First-principles data

crystal & space group & system & method & result \\
\hline
TlSe-type In$_{0.5}$Ga$_{0.5}$Se & - & - & HSE & computed lowest direct bandgap 0.17 eV \\
TiV$_3$C$_2$ & P3m1 & cell parameters taken from TiTa$_3$C$_2$ & GGA-PBEsol & direction-averaged resistivity scaling figure of merit (ρ$_{0λ}$) 20.34 10⁻¹⁶ Ω m²; in-plane ρλ product 21.96 10⁻¹⁶ Ω m²; (ρλ)_c 17.73 10⁻¹⁶ Ω m² \\
Mn$_2$HfTeO$_8$ & Cmmm & ferromagnetic (001) planes stacked antiferromagnetically & r²SCAN & net magnetization 0.00 Bohr magnetons per atom \\
lanthanum tantalate & Pbca & negative charge carriers (e⁻) & HSE06 with spin–orbit coupling & Seebeck coefficient α for a doping density of 1e+18/cm³ at 300 K -545 μV K⁻¹; Seebeck coefficient α for a doping density of 1e+19/cm³ at 300 K -346 μV K⁻¹; Seebeck coefficient α for a doping density of 1e+20/cm³ at 300 K -150 μV K⁻¹; Seebeck coefficient α for a doping density of 1e+21/cm³ at 300 K -21 μV K⁻¹ \\
Al$_2$Te$_3$Se$_2$ & Cm & - & r²SCAN & static dielectric constant ε$_0$ 21.5 \\
V$_2$SiC & P6$_3$/mmc & - & r²SCAN & 11 component of the elastic stiffness tensor in Voigt notation 339 GPa; 12 component of the elastic stiffness tensor in Voigt notation 127 GPa; 13 component of the elastic stiffness tensor in Voigt notation 173 GPa; 33 component of the elastic stiffness tensor in Voigt notation 368 GPa; 44 component of the elastic stiffness tensor in Voigt notation 205 GPa \\
ordered Cd$_{0.75}$Zn$_{0.25}$S$_{0.5}$Te$_{0.5}$ & Pm & - & HSE & computed minimum direct band gap 1.117 eV \\
Y$_4$GaSi$_3$ & Cm & - & r²SCAN & ρ 4.751 g/cm³; average nearest-neighbor distance 2.742 angstrom; cell length a 8.607 angstrom; cell length b 7.785 angstrom; lattice constant c 5.735 angstrom; ∠(a, c) of the conventional cell 112.0 degrees \\
Ca$_3$BBiO$_3$ & P6$_3$/mmc & - & r²SCAN & static dielectric constant ε$_0$ 13.0 \\
Cd4HgS3Te2 & Cm & - & Stillinger-Weber (force field) & volume per atom 28.1 Å³ per atom \\
YAgAl & Pnma & - & r²SCAN & real part of the dielectric function at 633 nm -4.9; absorptive part ε$_2$ of the complex permittivity for 633 nm light 11 \\
Zn2BiS & R-3m & - & HSE & incompressibility 63 GPa \\
Mg2PtSn & P4/mmm & - & r²SCAN & volume per atom 19.2 Å³ per atom \\
NbCo2 & P63/mmc & -0.5% uniaxial strain along [0001] & PBEsol+DMFT & largest long-lived d-shell local moment in the paramagnetic state 0.325 μ_B; largest instantaneous d-shell magnetic moment 1.753 μ_B; quasiparticle mass enhancement 1.420 \\
K6OBr2Cl2 & C2/m & - & r2SCAN+rVV10 & ΔH$_f$ -1.84 eV/atom \\
Np$_2$AmO$_6$ & P$\bar{3}$m1 & - & r2SCAN+U & partial DOS of Np 6d states at E$_F$ per eV and Np atom 0.006; partial DOS of Np 5f states at E$_F$ per eV and Np atom 0.28; partial DOS of Am 6d states at E$_F$ per eV and Am atom 0.025; partial DOS of Am 5f states at E$_F$ per eV and Am atom 1.08; partial DOS of O 2p states at E$_F$ per eV and O atom 0.099 \\